protactinium iron boride PaFe₂B₆ [Immm, orthorhombic]; r2SCAN; distance to the convex hull 0.0 meV atom⁻¹; crystal binding energy relative to isolated atoms 6.36 eV/atom; N(EF) 0.32 per eV per atom; bare electronic specific heat coefficient γ 6.84 mJ/(mol K²); ρ 8.46 g/cc; E_form (SOC) -0.482 eV/atom
Ca-Y-In compound Ca₂YIn [P4mm, tetragonal]; r2SCAN; distance to the convex hull 105 meV atom⁻¹; crystal binding energy relative to isolated atoms 2.95 eV/atom; N(EF) 0.74 per eV per atom; bare electronic specific heat coefficient γ 7.00 mJ/(mol K²); ρ 3.47 g/cc
Co3Ni [P-6m2], at 8 GPa; PBEsol+DMFT; linear specific heat coefficient γ 49.20 mJ/(mol K²)
La-Y-Al compound LaY₆Al₂ [C2/m, monoclinic]; r2SCAN; distance to the convex hull 46 meV atom⁻¹; crystal binding energy relative to isolated atoms 4.16 eV/atom; N(EF) 0.53 per eV per atom; bare electronic specific heat coefficient γ 11.25 mJ/(mol K²); ρ 4.46 g/cc
YMnTe3 [P21/m]; r²SCAN+rVV10; isochoric heat capacity CV at T = 50 K 61.5 J/(mol K); isochoric heat capacity CV at T = 100 K 100.5 J/(mol K); isochoric heat capacity CV at T = 200 K 117.5 J/(mol K); isochoric heat capacity CV at T = 298 K 121.5 J/(mol K); isochoric heat capacity CV at T = 600 K 124.0 J/(mol K); isochoric heat capacity CV at T = 1000 K 124.5 J/(mol K)
Au4BiSb3 [Pm-3m]; r2SCAN; distance to the convex hull 38 meV atom⁻¹; crystal binding energy relative to isolated atoms 2.95 eV/atom; N(EF) 0.49 per eV per atom; bare electronic specific heat coefficient γ 9.28 mJ/(mol K²); ρ 11.9 g/cc; E_form (SOC) 0.017 eV/atom
Tl₂Zr₃OF₁₂ [R3̄m, rhombohedral]; r2SCAN; S_vib(50 K) 65 J/(mol K); S_vib(100 K) 158 J/(mol K); S_vib(200 K) 337 J/(mol K); S_vib(298 K) 477 J/(mol K); S_vib(600 K) 763 J/(mol K); S_vib(1000 K) 986 J/(mol K)
Mg-Au-Zn compound Mg₂Au₄Zn [C2/m, monoclinic]; r2SCAN; distance to the convex hull 85 meV atom⁻¹; crystal binding energy relative to isolated atoms 3.02 eV/atom; N(EF) 0.33 per eV per atom; bare electronic specific heat coefficient γ 5.39 mJ/(mol K²); ρ 11.59 g/cc; E_form (SOC) -0.371 eV/atom
zirconium vanadium selenide Zr₃V₂Se₁₀ [C2/m, monoclinic]; PBEsol+DMFT; linear specific heat coefficient γ 84.24 mJ/(mol K²)
Sr₆BiAl(BO₃)₆ [R3̄, rhombohedral]; r2SCAN; S_vib(50 K) 48 J/(mol K); S_vib(100 K) 170 J/(mol K); S_vib(200 K) 413 J/(mol K); S_vib(298 K) 608 J/(mol K); S_vib(600 K) 1040 J/(mol K); S_vib(1000 K) 1411 J/(mol K)
iron cobalt silicide FeCoSi [Pnma, orthorhombic]; PBEsol+DMFT; linear specific heat coefficient γ 19.761 mJ/(mol K²)
barium tantalum tungsten oxide Ba₂TaWO₆ [Fm3̄m, cubic]; r²SCAN+U; isochoric heat capacity CV at T = 50 K 43 J/(mol K); isochoric heat capacity CV at T = 100 K 103 J/(mol K); isochoric heat capacity CV at T = 200 K 171 J/(mol K); isochoric heat capacity CV at T = 298 K 203 J/(mol K); isochoric heat capacity CV at T = 600 K 235 J/(mol K); isochoric heat capacity CV at T = 1000 K 244 J/(mol K)
sodium lead fluoride NaPbF₃ [R3c, rhombohedral]; r²SCAN, harmonic; vib. entropy (298 K, r2SCAN) 161.5 J/(mol K); frequency of the top phonon branch at Γ at the r2SCAN level, ignoring LO-TO splitting 335 1/cm; largest imaginary phonon frequency (r2SCAN, given as negative, 0 if none) 0 1/cm; lowest optical phonon frequency ω_opt(Γ) in r2SCAN (< 0 if imaginary) 82 1/cm; r²SCAN mean phonon frequency 192 1/cm; zero-point energy (r2SCAN) 35.8 meV atom⁻¹
Pt₃In₂ with 2/8 of the In sublattice occupied by Pb; r2SCAN; relative volume of formation -4.14 %; formation energy (E_form) -0.484 eV/atom; E(compound) − E(competing phases) 0.024 eV/atom
palladium bismuth sulfide Pd₃Bi₂S₂ [C2/m, monoclinic]; r2SCAN; distance to the convex hull 11 meV atom⁻¹; crystal binding energy relative to isolated atoms 3.63 eV/atom; N(EF) 0.28 per eV per atom; bare electronic specific heat coefficient γ 4.69 mJ/(mol K²); ρ 8.92 g/cc; E_form (SOC) -0.357 eV/atom
scandium telluride ScTe₅ [Cm, monoclinic]; r²SCAN+rVV10; distance to the convex hull 100 meV atom⁻¹; crystal binding energy relative to isolated atoms 3.29 eV/atom; N(EF) 0.24 per eV per atom; bare electronic specific heat coefficient γ 3.36 mJ/(mol K²); ρ 6.24 g/cc; E_form (SOC) -0.499 eV/atom
Hf-Mo-Ir compound Hf₂MoIr [P4/mmm, tetragonal]; r2SCAN; distance to the convex hull 65 meV atom⁻¹; crystal binding energy relative to isolated atoms 6.96 eV/atom; N(EF) 0.75 per eV per atom; bare electronic specific heat coefficient γ 7.04 mJ/(mol K²); ρ 15.15 g/cc; E_form (SOC) -0.593 eV/atom
scandium iridium palladium boride ScIr₂PdB [P4/mmm, tetragonal]; r2SCAN; distance to the convex hull 109 meV atom⁻¹; crystal binding energy relative to isolated atoms 6.41 eV/atom; N(EF) 0.13 per eV per atom; bare electronic specific heat coefficient γ 1.50 mJ/(mol K²); ρ 12.8 g/cc; E_form (SOC) -0.671 eV/atom
C4H3KN2O4 [C2/c]; r²SCAN+rVV10; isochoric heat capacity CV at T = 50 K 46 J/(mol K); isochoric heat capacity CV at T = 100 K 88 J/(mol K); isochoric heat capacity CV at T = 200 K 136 J/(mol K); isochoric heat capacity CV at T = 298 K 172 J/(mol K); isochoric heat capacity CV at T = 600 K 249 J/(mol K); isochoric heat capacity CV at T = 1000 K 295 J/(mol K)
Mg-Pd-Zn compound Mg₃Pd₃Zn₂ [Immm, orthorhombic]; r2SCAN; distance to the convex hull 22 meV atom⁻¹; crystal binding energy relative to isolated atoms 3.11 eV/atom; N(EF) 0.24 per eV per atom; bare electronic specific heat coefficient γ 4.56 mJ/(mol K²); ρ 7.07 g/cc
Sr-Rh-Zn compound SrRhZn₂ [Cmcm, orthorhombic]; r2SCAN; distance to the convex hull 8 meV atom⁻¹; crystal binding energy relative to isolated atoms 2.95 eV/atom; N(EF) 0.47 per eV per atom; bare electronic specific heat coefficient γ 4.44 mJ/(mol K²); ρ 6.30 g/cc
InAl(BO₃)₂ [R3̄, rhombohedral]; r2SCAN; S_vib(50 K) 4 J/(mol K); S_vib(100 K) 20 J/(mol K); S_vib(200 K) 70 J/(mol K); S_vib(298 K) 121 J/(mol K); S_vib(600 K) 247 J/(mol K); S_vib(1000 K) 360 J/(mol K)
Cr₂CSn [P6₃/mmc, hexagonal], same cell size and shape as V₂CSn; PBEsol+DMFT; linear specific heat coefficient γ 26.800 mJ/(mol K²)
Sc-Rh compound Sc₂Rh [I4/mcm, tetragonal]; PET-OMat, by thermodynamic integration; uMLIP-predicted melting point 977 K; latent heat of fusion (universal MLIP) 19.5 kJ/mol; ΔV/V on melting (uMLIP) 0.6 %